{"formula": "Al₄GeS₄", "sg": "Pa-3, cubic", "case": "neutral vacancy on the S sublattice (V(S)), Wyckoff position 24d at (0.09, 0.75, 0.16), in the S-rich limit", "xc": "r²SCAN", "formation energy [eV]": 3.67}
{"formula": "GaCuZr", "sg": "Imm2, orthorhombic", "case": "neutral antisite Cu on the Ga sublattice (Cu(Ga)), pure-element reservoirs, 24-atom supercell", "xc": "r²SCAN", "formation energy [eV]": 1.38}
{"formula": "Cu₂PtSc₄Mg", "sg": "R-3m, rhombohedral", "case": "neutral vacancy on the Cu sublattice (V(Cu)), pure-element reservoirs, 32-atom supercell", "xc": "r²SCAN+SOC", "remark": "doubtful: it includes the strain energy of another functional's geometry", "formation energy [eV]": 1.27}
{"formula": "AgAu₅Pd₂", "sg": "Pbam, orthorhombic", "case": "neutral vacancy on the Au sublattice (V(Au)) (site 2 of 3), pure-element reservoirs, 32-atom supercell", "xc": "r²SCAN+rVV10", "remark": "doubtful: it includes the strain energy of another functional's geometry", "formation energy [eV]": 1.30}
{"formula": "AlPt₆Zr", "sg": "P4/mmm, tetragonal", "case": "neutral antisite Zr on the Pt sublattice (Zr(Pt)) (next to 4 Al and 8 Pt), pure-element reservoirs, 32-atom supercell", "xc": "GGA-PBEsol", "formation energy [eV]": -1.15}
{"formula": "RhSbS", "sg": "P213", "case": "neutral Rh vacancy, Rh-rich", "xc": "r²SCAN", "formation energy [eV]": 3.75}
{"formula": "HfIr6Si4", "sg": "P-6m2", "case": "neutral Ir vacancy (12-fold site), 33-atom cell, from the pure elements", "xc": "GGA-PBEsol", "formation energy [eV]": 1.64}
{"formula": "Ti₅Ge₃", "sg": "Fmmm, orthorhombic", "case": "neutral vacancy on the Ti sublattice (V(Ti)) (11-fold site), 32-atom simulation cell, Ti-rich chemical potentials", "xc": "r²SCAN+D3(BJ)-ATM", "formation energy [eV]": 2.73}
{"formula": "MoVF₆", "sg": "R-3, rhombohedral", "case": "neutral vacancy on the vanadium sublattice (v(V)), pure-element reservoirs, 32-atom supercell", "xc": "HSE", "formation energy [eV]": 6.64}
{"formula": "Zn₁₁PdZr", "sg": "P-1, triclinic", "case": "neutral antisite Pd on the Zn sublattice (Pd(Zn)) (next to 1 Pd, 9 Zn and 2 Zr), pure-element reservoirs, 26-atom supercell", "xc": "HSE", "remark": "doubtful: it includes the strain energy of another functional's geometry", "formation energy [eV]": -0.91}
{"formula": "TaFePt2", "sg": "I4/mmm", "case": "neutral Pt-on-Fe antisite, 36-atom cell, from the pure elements", "xc": "GGA-PBEsol", "formation energy [eV]": -0.41}
{"formula": "BaMgRhIn3", "sg": "Pmma", "case": "neutral In vacancy, site 2f at 0.25 0.5 0.05, In-rich", "xc": "r²SCAN", "formation energy [eV]": 1.45}